First-principles data

rhombohedral Mg3NiPd12B2 [R3m] was studied in PBEsol, where its D_calc equals 9.40 g cm⁻³, its energy relative to competing phases equals 34 meV atom⁻¹ and its density of states at the Fermi energy equals 0.45 per eV per atom.
Within r2SCAN+rVV10, hexagonal Ba4OCl6 [P63mc] (300 K) is found to have a lattice contribution to the thermal conductivity of 0.95 W/(m K), a phonon thermal conductivity of the isotopically pure crystal of 0.95 W/(m K), a lattice thermal conductivity κL for 100 nm grains of 0.75 W/(m K), a lattice thermal diffusivity of 0.70 mm²/s, a ρc_v of 1.35 MJ/(m³ K) and a Cv-weighted anharmonic phonon linewidth as % of frequency of 3.2.
Within PBEsol+D4, CsHTe [P21/m] is found to have a cell volume per atom of 35 Å^3/atom.
Zn2HgSeTe2 [Cm] was studied in MACE-MPA-0 (machine-learned potential), where its min. optical phonon freq. at Γ (imag. as negative) equals 35.79 1/cm.
the tetragonal PrOI (001)/rock-salt NiO (100) interface was studied in r2SCAN+rVV10 with HSE06 band edges (remark: 4f levels left out), where its VBO (film − the substrate) equals -1.27 eV and its CBO (film − the substrate) equals -1.57 eV.
Within r²SCAN, orthorhombic Sc2TiCo2 [Immm] is found to have a Weiss temperature θW of -28 K.
rhombohedral BaAu2Sn [R-3m] was studied in r²SCAN, where its 5p-projected electron count per Ba site in the occupied bands equals 6.0, its barycentre of the filled part of the Ba 5p band referenced to the Fermi energy equals -13.89 eV, its 5d-projected electron count per Au site in the occupied bands equals 9.8, its barycentre of the filled part of the Au 5d band referenced to the Fermi energy equals -4.57 eV, its 5s-projected electron count per Sn site in the occupied bands equals 1.7 and its barycentre of the filled part of the Sn 5s band referenced to the Fermi energy equals -7.34 eV.
Ni5Ga3 on O-terminated diamond(001) was studied in r²SCAN, where its interfacial energy γ equals -1.74 J m-2.
orthorhombic LiMgRhO4 [Imma] was studied in r²SCAN, where its magnitude of the Mg quadrupole coupling constant equals 2.71 MHz, its max. NQR freq. (Mg) equals 0.803 MHz, its zz component of the Rh electric-field-gradient tensor in its principal axis system equals 5.52 ×10²¹ V/m² and its Rh quadrupolar asymmetry parameter ηQ equals 0.28.
The (031) surface of PaVO5 [Pbcm] was studied in r²SCAN, where its surface ionization potential equals 7.1 eV.
Within r2SCAN+U+rVV10, trigonal Ti3SeBr4Cl3 [P3] is found to have a magnetization of 0.12 T.
Within r²SCAN, FeB2 [Pmmn] is found to have an enthalpy of formation of -0.1 eV/atom.
Within HSE06, lanthanum on the hafnium site complexed with sulfur on the oxygen site (La_Hf–S_O) in monoclinic HfO2 [P21/c] (remark: a level of La_Hf–S_O may be missing) is found to have a metastable charge-state transition level (2+/+) referenced to the VBM of 1.20 eV, a metastable charge-state transition level (2+/+) under the CBM of 4.49 eV, a metastable charge-state transition level (+/0) referenced to the VBM of 2.65 eV, a metastable charge-state transition level (+/0) under the CBM of 3.03 eV, a metastable charge-state transition level (0/−) referenced to the VBM of 1.95 eV and a metastable charge-state transition level (0/−) under the CBM of 3.74 eV.
Within r²SCAN, IrAs3O9 [P-1] is found to have a 2p-projected electron count per O site in the occupied bands of 4.7 and a barycentre of the filled part of the O 2p band referenced to the valence band edge Ev of -4.98 eV.
Within HSE06 with spin–orbit coupling, n-type carriers in alpha-KNO3 [Pnma] is found to have a thermoelectric power at 300 K and a carrier density of 1e+18 cm⁻³ of -577 μV K⁻¹, a thermoelectric power at 300 K and a carrier density of 1e+19 cm⁻³ of -380 μV K⁻¹, a thermoelectric power at 300 K and a carrier density of 1e+20 cm⁻³ of -192 μV K⁻¹ and a thermoelectric power at 300 K and a carrier density of 1e+21 cm⁻³ of -58 μV K⁻¹.
Fr2LiIr(CN)6 [Fm-3m] was studied in r²SCAN, where its cell volume per atom equals 19 Å^3/atom.
Zr6Ga3C2N [C2/m] was studied in r²SCAN, where its zz component of the C electric-field-gradient tensor in its principal axis system equals -0.09 ×10²¹ V/m², its C quadrupolar asymmetry parameter ηQ equals 0.17, its zz component of the N electric-field-gradient tensor in its principal axis system equals -0.15 ×10²¹ V/m², its N quadrupolar asymmetry parameter ηQ equals 0.14, its magnitude of the N quadrupole coupling constant equals 0.074 MHz and its max. NQR freq. (N) equals 0.058 MHz.
triclinic Mg2Mn3O7 [P-1] was studied in r²SCAN, where its K0 equals 141 GPa.
Within r²SCAN, tetragonal Ag2CuSb [P4/mmm] is found to have a ρλ along the worst axis of 11.5 ×10⁻¹⁶ Ω m².
rhombohedral MgTi2(PO4)3 [R-3c] was studied in r2SCAN+U, where its magnetic moment per atom equals 0.1 μB/atom.
monoclinic Ti2VMoC4 [P2/m] was studied in PET-MAD-S 1.6 (machine-learned potential), where its K0 equals 251 GPa.
tetragonal ZrNiSi [I4/mmm] was studied in MACE-MPA-0 (machine-learned potential), where its elastic stiffness coefficient c44 equals 90.31 GPa, its polycrystalline Poisson's ratio ν (Hill average) equals 0.256, its longitudinal sound speed in the polycrystalline material equals 6.721 km s⁻¹, its speed of sound (shear waves, polycrystal) equals 3.849 km s⁻¹ and its elastic Debye temperature θD equals 513.8 K.
Within r²SCAN, hexagonal La3Ni3Bi [P63/m] is found to have a density of states at the Fermi energy of 0.47 per eV per atom.
The (100) surface of C15 YIr2 (top layer a half-occupied layer of Ir, then Y) was studied in r²SCAN, where its E_surf equals 2.2 J m-2.